{"compound": "rhombohedral HgKN3O6", "space_group": "R3", "method": "DFT (PBEsol)", "conventional cell volume (hexagonal axes, Z = 3) [Å³]": 484.4}
{"compound": "tetragonal AlTa8", "space_group": "I4/mmm", "method": "r2SCAN meta-GGA", "unit cell volume (18 atoms) [Å³]": 320.9, "volume per atom [Å³]": 17.83}